Q: What does HSE give for B_Ge-Sn_Ge in diamond-cubic Ge?
A: The net spin moment (charge -1) is 0 μB.

Task: estimate the HSE result for the Sn_Al defect in wurtzite AlN (P6₃mc, #186).
Answer: net spin moment (charge +1) 0 μB and net spin moment (charge -1) 0 μB

Q: What does HSE give for S_O-Sn_Si in alpha-quartz SiO₂ (remark: S_O–Sn_Si(+3) may not be converged)?
A: The net spin moment (charge +3) is 1 μB.

Task: estimate the HSE result for Al_C-Hᵢ in diamond (C).
Answer: net spin moment (charge 0) 0 μB, net spin moment (charge -1) 1 μB and net spin moment (charge -2) 0 μB

Task: estimate the HSE result for F_N-Ge_Ga in hexagonal GaN.
Answer: net spin moment (charge +3) 0 μB and net spin moment (charge +1) 0 μB

Task: estimate the HSE result for B_N-Mg_B in hexagonal BN (remark: B_N–Mg_B(-3) has rearranged away from the named sites; B_N–Mg_B(-3) may not be converged).
Answer: net spin moment (charge -3) 0 μB

Task: estimate the HSE result for Sb_Si-Va_Ge in zinc-blende SiGe (long-range-ordered alloy) (remark: Sb_Si–v_Ge(0) can rearrange into a lower defect; Sb_Si–v_Ge can rearrange into a lower defect).
Answer: net spin moment (charge 0) 1 μB

Task: estimate the HSE result for Mg_Sc-Va_O in cubic Sc₂O₃ (Ia3̄, #206).
Answer: net spin moment (charge +1) 0 μB, net spin moment (charge 0) 1 μB and net spin moment (charge -1) 0 μB

Q: What does HSE give for Li_Zn-Mg_Zn in wurtzite ZnO?
A: The net spin moment (charge 0) is 1 μB and the net spin moment (charge -1) is 0 μB.

Task: estimate the HSE result for Li on Ga's site next to S on O's site in β-Ga2O3 (C2/m) (remark: Li_Ga–S_O(+4) has rearranged away from the named sites).
Answer: net spin moment (charge +4) 0 μB

Q: What does HSE give for Si_N-Si_N in β-Si₃N₄ (P6₃/m, #176)?
A: The net spin moment (charge +2) is 0 μB, the net spin moment (charge 0) is 0 μB and the net spin moment (charge -2) is 0 μB.

Q: What does HSE give for Va_In-Hᵢ in bixbyite In₂O₃ (Ia3̄, #206) (remark: the host may rearrange around v_In–H_i(+1))?
A: The net spin moment (charge +1) is 1 μB.

Task: estimate the HSE result for C on Al's site next to a vacancy of Al in alpha-Al2O3 (R-3c) (remark: C_Al–v_Al(-5) may not be converged).
Answer: net spin moment (charge -5) 1 μB

Task: estimate the HSE result for Mg_Hf-Mg_Hf in HfZrO₄ (Pc, #7) (long-range-ordered alloy) (remark: the host may rearrange around Mg_Hf–Mg_Hf(0)).
Answer: net spin moment (charge 0) 0 μB

Q: What does HSE give for C_Si-Naᵢ in diamond cubic Si?
A: The net spin moment (charge +1) is 0 μB.

Task: estimate the HSE result for C_O-Ca_Hf in monoclinic HfO₂ (P2₁/c, #14) (remark: the host may rearrange around C_O–Ca_Hf(+1)).
Answer: net spin moment (charge +1) 1 μB